{"formula": "pentaniobium trisilicide (Nb₅Si₃)", "sg": "I4/mcm", "xc": "r2SCAN meta-GGA", "unit cell volume (Z = 4) [Å³]": 515.2}
{"formula": "Ga₄O₅", "sg": "P2₁", "xc": "r2SCAN meta-GGA", "cell volume [Å³]": 254.0, "number of formula units Z": 2, "volume per atom [Å³]": 14.11}
{"formula": "Si₅C", "sg": "P2/m", "xc": "GGA-PBEsol", "cell volume (Z = 2) [Å³]": 196.0}
{"formula": "CsBi₃Se₅", "sg": "Pnma", "xc": "BLYP", "unit cell volume (Z = 4) [Å³]": 1335, "volume per atom [Å³]": 37.07}
{"formula": "TeS₃", "sg": "Im3̄m", "xc": "GGA-PBE", "volume of the conventional unit cell [Å³]": 168.4, "number of atoms in the cell": 8, "volume per atom [Å³]": 21.04}
{"formula": "Na₂Ag₃Cl₅", "sg": "C2/m", "xc": "SevenNet-l3i5 (machine-learned potential)", "cell volume V (Z = 2) [Å³]": 452.1, "volume per atom [Å³]": 22.61}
{"formula": "AlSc₂N₃", "sg": "P3̄m1", "xc": "GGA-PBEsol", "unit cell volume (6 atoms) [Å³]": 61.23, "volume per atom [Å³]": 10.21}
{"formula": "Cd₂Re₆O₃N₉", "sg": "R3", "xc": "r2SCAN meta-GGA", "unit cell volume (hexagonal axes, Z = 3) [Å³]": 753.0, "volume per atom [Å³]": 12.55}
{"formula": "PbB₂O₃F₂", "sg": "P31m", "xc": "r²SCAN+rVV10", "unit cell volume (8 atoms) [Å³]": 81.89}
{"formula": "BaOsSbO₆", "sg": "P312", "xc": "r2SCAN meta-GGA", "unit cell volume (Z = 1) [Å³]": 140.9, "volume per atom [Å³]": 15.66}
{"formula": "TiCuAgF8", "sg": "P3m1", "xc": "GGA-PBEsol", "cell volume [Å³]": 140.6, "number of atoms in the cell": 11}
{"formula": "Ba₂CoNiGa₄", "sg": "P1̄", "xc": "GGA-PBEsol", "cell volume (Z = 2) [Å³]": 336.0}